Calculated properties

compound & space group & system & theory & remark & result \\
\hline
rutile titanium dioxide & - & Rh substituting for Ti (Rh$_{Ti}$) & HSE06 hybrid DFT & - & emission linewidth at 300 K for electron capture by the 0 charge state 0.60 eV \\
rock-salt CaSe & Fm-3m & interstitial Se & r2SCAN+rVV10 with HSE06 band edges & - & emission linewidth at 300 K for electron capture by the +1 charge state 0.34 eV \\
AgMg$_{2}$GaS$_{4}$ & I$\bar{4}$2m, #121 & missing Mg atom (v$_{Mg}$) & r2SCAN with HSE06 band edges & - & emission linewidth at 300 K for electron capture by the -1 charge state 0.34 eV \\
YAlF$_{6}$ & Fm$\bar{3}$m, #225 & Zr substituting for Y (Zr$_{Y}$) & r2SCAN with HSE06 band edges & - & emission bandwidth at 300 K for hole capture by a center of charge 0 0.90 eV \\
Na$_{2}$Te$_{2}$O$_{5}$ (sodium ditellurite) & C2/c, #15 & N substituting for O (N$_{O}$), site (0.15, 0.5, 0.25), multiplicity 8, Wyckoff letter f & r2SCAN with HSE06 band edges & further charges may be stable & emission linewidth at 300 K for electron capture by the 0 charge state 0.63 eV \\
inverse spinel magnesium orthostannate & Imma, #74 & missing O atom (v$_{O}$), site multiplicity 8, Wyckoff letter h, frac. coords 0 0.02 0.24 & r2SCAN with HSE06 band edges & further charges may be stable & emission bandwidth at 300 K for hole capture by a center of charge +1 0.70 eV \\
ZnAl2O4 spinel & Fd-3m & O vacancy & DD-RSH-CAM & further charges may be stable & emission bandwidth at 300 K for hole capture by a center of charge +1 0.81 eV \\
Hf$_{3}$SnO$_{8}$ & P2, #3 & missing Sn atom (v$_{Sn}$) & r2SCAN with HSE06 band edges & - & emission linewidth at 300 K for electron capture by the -3 charge state 0.67 eV \\
Ca2SnO4 & Pbam & Ni on Sn's site & r2SCAN with HSE06 band edges & further charges may be stable & emission bandwidth at 300 K for hole capture by a center of charge -1 0.59 eV \\
Li$_{3}$AlF$_{6}$ (lithium hexafluoroaluminate) & Pna2$_{1}$, #33 & Be substituting for Al (Be$_{Al}$) & r2SCAN with HSE06 band edges & further charges may be stable & emission linewidth at 300 K for electron capture by the 0 charge state 0.94 eV \\
ordered Mg$_{0.2}$Cd$_{0.8}$S & R3m, #160 & Li substituting for Mg (Li$_{Mg}$) & r2SCAN+rVV10 with HSE06 band edges & - & emission linewidth at 300 K for electron capture by the 0 charge state 0.51 eV \\
h-boron nitride & P6$_{3}$/mmc, #194 & Li substituting for B (Li$_{B}$) & DD-RSH-CAM & - & emission linewidth at 300 K for electron capture by the 0 charge state 0.71 eV \\
Al$_{4}$GeO$_{8}$ & C2/m, #12 & missing Ge atom (v$_{Ge}$) & r2SCAN with HSE06 band edges & further charges may be stable & emission linewidth at 300 K for electron capture by the -1 charge state 0.56 eV \\
T-yttrium tantalate & I4$_{1}$/a, #88 & Zr substituting for Y (Zr$_{Y}$) & r2SCAN with HSE06 band edges & - & emission bandwidth at 300 K for hole capture by a center of charge -3 0.59 eV \\
Cu$_{2}$CdSnS$_{4}$ (copper cadmium tin sulfide) & Pmn2$_{1}$, #31 & Sb substituting for Sn (Sb$_{Sn}$) & r2SCAN with HSE06 band edges & - & emission bandwidth at 300 K for hole capture by a center of charge 0 0.25 eV \\
cubic Y2O3 & Ia-3 & interstitial C & r2SCAN with HSE06 band edges & - & emission bandwidth at 300 K for hole capture by a center of charge +1 0.81 eV \\
Ti2O(PO4)2 & P-1 & Al on Ti's site, site 2i at 0.14 0.38 0.31 & r2SCAN with HSE06 band edges & further charges may be stable & emission linewidth at 300 K for electron capture by the 0 charge state 0.90 eV \\
zinc-blende gallium arsenide & F$\bar{4}$3m, #216 & P substituting for Ga (P$_{Ga}$) & DD-RSH-CAM & - & emission linewidth at 300 K for electron capture by the +2 charge state 0.27 eV \\
4H-SiC & P63mc & V on Si's site, site 2a at 0 0 0 & r2SCAN with HSE06 band edges & - & emission linewidth at 300 K for electron capture by the +1 charge state 0.44 eV \\
ordered Hf$_{0.25}$Zr$_{0.75}$O$_{2}$ & P1, #1 & missing O atom (v$_{O}$), Wyckoff position 1a (0.34, 0.36, 0.4) & DD-RSH-CAM & further charges may be stable & emission bandwidth at 300 K for hole capture by a center of charge +1 0.64 eV \\
BiMgVO$_{5}$ & P2$_{1}$/c, #14 & missing O atom (Va$_{O}$), on the 4e position, fractional coordinates 0.24, 0.03, 0.98 & r2SCAN with HSE06 band edges & further charges may be stable & emission bandwidth at 300 K for hole capture by a center of charge 0 0.60 eV \\
Ba$_{3}$Al$_{4}$O$_{9}$ & P$\bar{1}$, #2 & Mg substituting for Al (Mg$_{Al}$), crystallographic site 2i, (x, y, z) = (0.41, 0.18, 0.81) & r2SCAN with HSE06 band edges & further charges may be stable & emission linewidth at 300 K for electron capture by the 0 charge state 0.70 eV \\
GaPSeS$_{3}$ & P1, #1 & missing Ga atom (v$_{Ga}$) & r2SCAN with HSE06 band edges & further charges may be stable & emission bandwidth at 300 K for hole capture by a center of charge -2 0.54 eV \\
antiperovskite Ca$_{3}$BiN & - & C substituting for N (C$_{N}$) & r2SCAN with HSE06 band edges & - & emission bandwidth at 300 K for hole capture by a center of charge -1 0.29 eV \\